r2SCAN+rVV10 with HSE06 band edges run on Pt(111) on YPO4(100) (zircon structure) finished: electron injection barrier = 4.45 eV
r2SCAN with hybrid band edges run on film of a-La₀.₇Ba₀.₃O₁.₁₆N₀.₁₃ on GaN (remark: a learned potential made the glass; this method failed a lab check: barrier for electrons) finished: conduction band discontinuity (barrier for electrons) = 0.725 eV
r2SCAN with HSE06 band edges run on WIr contact to AlGaN₂(10-10) (remark: this method failed its lab check) finished: electron injection barrier = 1.42 eV, hole injection barrier = 2.76 eV
r2SCAN+rVV10 with HSE06 band edges run on Hf₃AlN(001) [Cmcm] on GaN(0001)B [P6₃mc], fit 4 (remark: this method failed a lab check: a barrier's change between two metals on one substrate) finished: electron injection barrier = 0.657 eV, hole injection barrier = 2.54 eV
r2SCAN+rVV10 with HSE06 band edges run on Ag(111) [Fm-3m] on Li₂PdO₂(011) [Immm] (remark: this method failed a lab check: a barrier's change between two metals on one substrate) finished: electron injection barrier = 0.960 eV, hole injection barrier = 2.29 eV
r2SCAN+rVV10 with HSE06 band edges run on Hf₃AlN(001) [Cmcm] on B₄C(010) [Cm] (remark: this method failed a lab check: a barrier's change between two metals on one substrate) finished: electron injection barrier = 1.94 eV, hole injection barrier = 1.84 eV
r2SCAN+rVV10 with HSE06 band edges run on TiAl(101) on Zr-terminated SrZrO₃(101) (orthorhombic perovskite structure) finished: electron injection barrier = 1.48 eV
r2SCAN with hybrid band edges run on film of a-Hf₀.₇Ta₀.₃O₁.₃₁N₀.₅₆ on MoS₂ monolayer (remark: a learned potential made the glass; this method failed its lab check) finished: conduction band discontinuity (barrier for electrons) = 1.289 eV, valence band discontinuity (barrier for holes) = 0.604 eV
r2SCAN+rVV10 with HSE06 band edges run on In(101) [I4/mmm] on La₄Ti₃O₁₂(0001) [R-3] (remark: this method failed a lab check: a barrier's change between two metals on one substrate) finished: electron injection barrier = 0.573 eV, hole injection barrier = 3.92 eV
r2SCAN with HSE06 band edges run on Pt₃Pb contact to Si(111) (remark: this method failed its lab check) finished: electron injection barrier = 0.68 eV, hole injection barrier = 0.44 eV
r2SCAN+rVV10 with HSE06 band edges run on Li(110) [Im-3m] on GdAlO₃(100) [Pnma] (remark: this method failed a lab check: a barrier's change between two metals on one substrate; 4f levels left out) finished: electron injection barrier = 2.03 eV, hole injection barrier = 4.81 eV
r2SCAN+rVV10 with HSE06 band edges run on Fm-3m Co(111) on I-42d CuBS2(103) (remark: this method failed a lab check: a barrier's change between two metals on one substrate) finished: electron injection barrier = 1.23 eV, hole injection barrier = 1.50 eV
r2SCAN+rVV10 with HSE06 band edges run on TiS₃ monolayer/Mo(111) interface (remark: the sheet didn't stay whole; this method failed a lab check: a barrier's change between two contacts, against spectra) finished: electron injection barrier = 0.06 eV, hole injection barrier = 1.055 eV
r2SCAN+rVV10 with HSE06 band edges run on P42/mnm MoO2(100) on P21/c TaON(100) (remark: this method failed a lab check: a barrier's change between two metals on one substrate) finished: electron injection barrier = 1.13 eV, hole injection barrier = 1.95 eV
HSE06 run on P_Si at the C49-TiSi₂(021)/Si(110) interface, areal density 1.19 × 10¹⁴ cm⁻² (remark: an idealized interface; the same calculation in r2SCAN failed its lab check) finished: electron injection barrier at the contact = 0.58 eV, p-type Schottky barrier height = 0.57 eV
r2SCAN+rVV10 with HSE06 band edges run on monolayer TiS3 on Au(110) (remark: this method failed a lab check: a barrier's change between two contacts, against spectra) finished: electron injection barrier = 0.214 eV, hole injection barrier = 0.901 eV